First-principles data

When PdAl2 (Fm-3m) is calculated with DFT-PBEsol, the lowest optical-branch frequency at the BZ center (negative for an imaginary mode) is 242.8 cm^-1, the mean coefficient of linear thermal expansion at room temperature is 9.603 ppm/K, the mode-averaged Grüneisen parameter at room temperature is 1.537, the heat capacity at constant pressure (300 K) is 69.96 J/(mol K) and the entropy (298.15 K) is 85.95 J/(mol K). We ran PBEsol+DMFT on Cu₂ZnVS₄ (I4̄) (fixed Cu₂ZnSnS₄ cell) and found that its Sommerfeld coefficient γ is 37.528 mJ/(mol K²). We ran r2SCAN+rVV10 on PdN2Se (Cmcm) and found that its energy above the hull (EAH) is 118 meV atom⁻¹, its crystal binding energy relative to isolated atoms is 4.28 eV atom⁻¹, its Fermi-level density of states is 0.16 per eV per atom, its unenhanced Sommerfeld coefficient γ is 1.48 mJ/(mol K²) and its D_calc is 3.83 g/cm3. We ran r2SCAN+rVV10 on germanium-sulfur glass (16 at.% Ge and 84 at.% S) (remark: a learned potential made the glass) and found that its phonon entropy at room temperature is 3.80 k_B per atom and its zero-point energy is 43.4 meV atom⁻¹.